Computed values

| formula | symmetry | case | functional | disordering temperature by a learned potential's cluster expansion, scaled to DFT [K] | temperature of full disorder by a learned potential's cluster expansion, scaled to DFT [K] | share of antisites at 1000 K by a learned potential's cluster expansion, scaled to DFT [%] | ordering energy by a learned potential's cluster expansion, scaled to DFT [meV per atom] |
|---|---|---|---|---|---|---|---|
| HgZn2Te3 | Cc | pair: Hg Zn | PET-MAD scaled to r²SCAN, in a cluster expansion on structures that the potential relaxed and DFT didn't | 110 | 110 | 66.7 | 5 |